Calculated properties

NiPt3(110) in Pmmm (slab thickness = 4.4 Å) was studied in PBEsol+DMFT, where its maximum long-time d-shell magnetic moment in the paramagnetic phase equals 0.642 μ_B and its largest instantaneous d-shell magnetic moment equals 1.069 μ_B.
AlRa2H7 in C2/c was studied in DFT (r2SCAN), where its aluminum electric field gradient (V_zz) equals 0.52 ×10²¹ V/m², its aluminum electric field gradient (EFG) asymmetry parameter equals 0.33, its Al NQCC (absolute value) equals 1.85 MHz and its maximum aluminum nuclear quadrupole resonance (NQR) frequency equals 0.544 MHz.
Y6C4Te in Cmcm was studied in DFT (r2SCAN), where its real part of the dielectric constant at a wavelength of 633 nm equals 6.0 and its imaginary dielectric function ε_2(633 nm) equals 11.
AuFe in P4/mmm was studied in DFT (r2SCAN), where its Fe-projected spin moment magnitude from a calculation with spin-orbit coupling equals 3.22 μ_B and its total spin magnetization with SOC equals 3.13 μB per formula unit.
Within DFT (r2SCAN), NbLi5O5 in C2/m is found to have a distance to the convex hull of 10 meV atom⁻¹, a cohesive energy per atom of 5.05 eV atom⁻¹ and a calculated density of 3.24 g/cm3.
Within SCAN+rVV10, AuPtBa2 in R3m (remark: doubtful: it includes the strain energy of another functional's geometry) is found to have a ΔE_f of -0.72 eV atom⁻¹.
ZnIr2Zr in P4/mmm was studied in HSE12s, where its lowest zone-center optical phonon frequency (negative if imaginary) equals 135.6 1/cm.
Within DFT (r2SCAN), SrB2C2 in I4/mcm is found to have a calculated smallest direct band-gap energy E_g,dir of 0.79 eV.
Within r2SCAN+rVV10, SnO (001) (P4/nmm) grown on PbTe (110) (Fm-3m) is found to have a work of separation of 0.33 J/m^2 and a shortest interatomic distance across the interface of 3.43 Å.
Within HSE06 + spin-orbit coupling, chalcopyrite ZnSnN2 in I-42d is found to have a Seebeck coefficient at zero doping and 900 K with 1/τ(E) ∝ DOS(E) of -608 μV/K.
In2Mg6Ba in P4/mmm was studied in DFT (r2SCAN), where its near-Fermi-level density of states (DOS, window half-width ≈ 0.2 eV) equals 0.379 states/eV per atom.
UK2RbBr6 in R3 was studied in r2SCAN+U shifted to the HSE06 gap, where its n_o(589 nm) equals 1.71 and its refractive index along the c axis at 589 nm equals 1.70.
YMg4Pt in Pmma was studied in DFT (r2SCAN), where its bulk modulus K equals 57 GPa.
Within r2SCAN+rVV10, Ge2SeTe in Cm is found to have a calculated minimum direct energy gap of 0.991 eV.
Within r2SCAN + spin-orbit coupling, p-type conduction in Na2HPO4 in P2_1/c (remark: The holes are so heavy that they may hop rather than move in bands, which the calculation assumes) is found to have a (S²σ/τ)_max at T = 300 K of 6.1 ×10¹⁰ W/(m K² s), a (S²σ/τ)_max at T = 600 K of 5.1 ×10¹⁰ W/(m K² s) and a (S²σ/τ)_max at T = 900 K of 4.5 ×10¹⁰ W/(m K² s).
Within DFT (r2SCAN), Ir2LaB2 in Fddd is found to have a modulus of rigidity (G) of 60 GPa and an elastic modulus (E) of 163 GPa.
Interstitial Te in HgZnTe2 in P-4m2 (in the growth that favours it most) was studied in r2SCAN+rVV10 with HSE06 band edges, where its defect formation energy at the valence band maximum (q = +2) equals 1.92 eV, its defect formation energy at the valence band maximum (q = +1) equals 1.51 eV and its defect formation energy at the valence band maximum (q = 0) equals 1.85 eV.
Ir2HoSi2(103) in I4/mmm (Ir-terminated, with Si beneath) was studied in DFT (r2SCAN), where its direction-averaged surface stress (tensile positive) equals 0.1 N/m.
Within r2SCAN+rVV10, Cu (111) (Fm-3m) grown on Ca3PN (110) (Pm-3m) (remark: this method failed a lab check: work of separation) is found to have a work of separation of 1.09 J/m^2.
Within hybrid DFT (HSE06), Th3RuTe2 in P4/mmm is found to have a calculated energy gap of 0.00 eV.
Zr73Co27 glass was studied in DFT (r2SCAN) (remark: a learned potential made the glass), where its specific heat capacity in the harmonic approximation at 100 K equals 0.216 J g⁻¹ K⁻¹, its specific heat capacity in the harmonic approximation at 150 K equals 0.257 J g⁻¹ K⁻¹, its specific heat capacity in the harmonic approximation at 200 K equals 0.275 J g⁻¹ K⁻¹, its specific heat capacity in the harmonic approximation at 250 K equals 0.284 J g⁻¹ K⁻¹, its specific heat capacity in the harmonic approximation at 300 K equals 0.289 J g⁻¹ K⁻¹ and its specific heat capacity in the harmonic approximation at 400 K equals 0.294 J g⁻¹ K⁻¹.
Within r2SCAN+rVV10, CsCrNpS4 in P-1 is found to have a local magnetic moment on Cr of 2.03 μ_B and a local magnetic moment on Np of 3.52 μ_B.
Within r2SCAN with hybrid band edges, the single-layer MoS2/amorphous Ho2O3 interface (remark: a learned potential made the glass; this method failed its lab check; 4f levels left out) is found to have a ΔE_c (barrier for electrons) of 3.129 eV and a ΔE_v (barrier for holes) of 0.026 eV.
Within DFT (r2SCAN), Ta4Co3 in P6/mmm is found to have a N(E_F) of 1.01 per eV per atom.